{"formula": "orthorhombic Ba2TiSTe2Se", "sg": "Immm", "case": "on the lattice of Ba2ZrSTe2Se", "xc": "HSE06", "remark": "doubtful", "calculated bandgap [eV]": 0.2}
{"formula": "orthorhombic Na5CeSe4", "sg": "Immm", "xc": "r²SCAN+rVV10 shifted to the HSE06 gap", "photon energy at which the direct absorption coefficient reaches 1 μm⁻¹ [eV]": 4.27, "calculated excess of the optical onset over the energy gap [eV]": 1.35, "photon energy at which the direct absorption coefficient reaches 10 μm⁻¹ [eV]": 4.88, "α_dir(589 nm) [per μm]": 0.00, "η_max of an ideal 0.5 μm thick solar cell (direct transitions only) [%]": 0.8}
{"formula": "tetragonal VPO5 (oxovanadium(V) phosphate)", "sg": "P4/nmm", "case": "isolated sheet, 1 layer", "xc": "LDA", "cleaving energy [J/m²]": 0.4}
{"formula": "monoclinic SrYScTe4", "sg": "P2/m", "xc": "r²SCAN+rVV10", "C44 [GPa]": 22.3, "C55 [GPa]": 26.8, "C66 [GPa]": 27.8, "C15 [GPa]": -11.6, "C25 [GPa]": 8.5, "C35 [GPa]": -1.4}
{"formula": "ZrCu4Ga", "sg": "F-43m", "xc": "HSE06", "wavenumber of the lowest-lying optical phonon at the Brillouin zone centre (negative if imaginary) [cm^-1]": 81.74}
{"formula": "reidite (ZrSiO4)", "sg": "I41/a", "case": "Sn substituting for Si, 1 in 4", "expt.": "undoped ZrSiO4 (body-centred tetragonal, I41/amd): band gap 6.5 eV (approximate)", "xc": "B1WC", "calculated largest spacing between adjacent energy levels near the Fermi level [eV]": 5.507, "calculated HOMO-LUMO gap [eV]": 5.507}
{"formula": "monoclinic Ga3Al2N2Sb3", "sg": "Cm", "xc": "r2SCAN", "density [g cm⁻³]": 5.415, "mean NN distance [Å]": 2.174, "a [Å]": 20.06, "cell parameter along the b axis [Å]": 3.814, "c [Å]": 5.465, "angle between the a and c axes of the conventional cell [deg]": 105.7}
{"formula": "rhombohedral Ba2MgAu6Si", "sg": "R-3m", "xc": "r2SCAN", "absolute value of the nuclear quadrupole coupling constant of magnesium [MHz]": 12.4, "maximum magnesium nuclear quadrupole resonance (NQR) frequency [MHz]": 3.73, "Si-site Vzz [×10²¹ V/m²]": 1.80, "EFG asymmetry parameter η at the Si site": 0.00}
{"formula": "trigonal SrAg2(CO3)2", "sg": "P-3", "xc": "r²SCAN+rVV10", "Ag-site Vzz [×10²¹ V/m²]": 16.7, "EFG asymmetry parameter η at the Ag site": 0.00, "Sr-site Vzz [×10²¹ V/m²]": -1.16, "EFG asymmetry parameter η at the Sr site": 0.00, "absolute value of the nuclear quadrupole coupling constant of strontium [MHz]": 8.54, "maximum strontium nuclear quadrupole resonance (NQR) frequency [MHz]": 1.42}
{"formula": "quaternary Heusler MnCoNiSn", "xc": "PBEsol", "formation energy from the elements [eV per atom]": -0.1}
{"formula": "K2NbCl4F2", "sg": "C2/m", "xc": "r²SCAN+rVV10 shifted to the HSE06 gap", "calculated excess of the optical onset over the energy gap [eV]": 0.52, "photon energy at which the direct absorption coefficient reaches 10 μm⁻¹ [eV]": 3.22, "α_dir(589 nm) [per μm]": 0.00, "η_max of an ideal 0.5 μm thick solar cell (direct transitions only) [%]": 2.1}
{"formula": "NaF (100) [Fm-3m]/CdTe (100) [F-43m]", "xc": "r²SCAN+rVV10 with HSE06 band edges", "valence band offset Ev(NaF) − Ev(CdTe) [eV]": -4.54, "conduction band offset Ec(NaF) − Ec(CdTe) [eV]": 3.00}
{"formula": "tetragonal CaIr2GaAs", "sg": "P4/nmm", "xc": "r2SCAN", "average atomic basin volume of calcium from Bader analysis [Å^3]": 12.8, "average atomic basin volume of iridium from Bader analysis [Å^3]": 22.7, "average atomic basin volume of gallium from Bader analysis [Å^3]": 13.8, "average atomic basin volume of arsenic from Bader analysis [Å^3]": 16.8}
{"formula": "monoclinic Y3MnTe", "sg": "P21/m", "xc": "r²SCAN+rVV10", "yttrium 4d occupation number per atom": 2.2, "normalized first moment of the occupied Y 4d projected density of states about EF [eV]": -1.63, "manganese 3d occupation number per atom": 5.5, "normalized first moment of the occupied Mn 3d projected density of states about EF [eV]": -3.21, "tellurium 5s occupation number per atom": 1.6, "normalized first moment of the occupied Te 5s projected density of states about EF [eV]": -12.56}
{"formula": "Rh3Pb2S2", "sg": "R-3m", "case": "-1.6% biaxial strain in the (0001) plane", "xc": "optB88-vdW", "mean atomic volume [A^3/atom]": 20}
{"formula": "tetragonal Pt4Cu3Ga", "sg": "P4/mmm", "xc": "r2SCAN", "platinum 5d density of states at the Fermi energy per eV per platinum atom": 0.13, "copper 3d density of states at the Fermi energy per eV per copper atom": 0.13, "gallium 4s density of states at the Fermi energy per eV per gallium atom": 0.032, "gallium 4p density of states at the Fermi energy per eV per gallium atom": 0.16}
{"formula": "tetragonal LaPt3Sb", "sg": "I4mm", "xc": "r2SCAN", "shear modulus of elasticity [GPa]": 38.4, "elastic modulus (E) [GPa]": 105, "transverse contraction ratio": 0.37, "density [g cm⁻³]": 13.4, "bulk modulus B [GPa]": 134, "universal elastic anisotropy index": 0.16}
{"formula": "cubic Ba2InPO6", "sg": "Fm-3m", "case": "+2.25% biaxial strain in the (001) plane", "xc": "r2SCAN", "mean atomic volume [A^3/atom]": 13}
{"formula": "orthorhombic RhPdZn6", "sg": "Fmmm", "xc": "r2SCAN", "absorption cross section per particle volume (C_abs/V) for a small sphere immersed in water, 400 to 700 nm [μm²/μm³]": 19, "absorption cross section per particle volume (C_abs/V) for a small sphere immersed in water, 700 to 1350 nm [μm²/μm³]": 3.3}
{"formula": "8H-carborundum", "case": "vacant carbon site, site 2b at 1/3 2/3 0.22", "xc": "DD-RSH-CAM", "emission FWHM at 300 K for hole capture in charge state +1 [eV]": 0.52}
{"formula": "triclinic La5Rh3", "sg": "P-1", "xc": "r2SCAN", "density of electronic states at εF [per eV per atom]": 0.71}
{"formula": "monoclinic Hf4CuSi4", "sg": "C2/m", "xc": "r2SCAN", "interband ε2 at 0.5 eV": 21, "interband ε2 at 0.75 eV": 29, "interband ε2 at 1 eV": 33, "interband ε2 at 1.25 eV": 31, "interband ε2 at 1.5 eV": 24, "interband ε2 at 2 eV": 20}
{"formula": "orthorhombic La3Ga4Al4", "sg": "Immm", "xc": "r2SCAN", "interband ε2 at 3 eV": 18, "interband ε2 at 5 eV": 7.8}
{"formula": "Gd4MnFe3Si4", "sg": "I-42m", "xc": "MS1", "remark": "doubtful: it includes the strain energy of another functional's geometry", "formation energy from the elements [eV per atom]": -0.5}